compound  symmetry  theory  net magnetic moment [μB/formula unit]
Ti2O7S  C2  r²SCAN+rVV10  0.00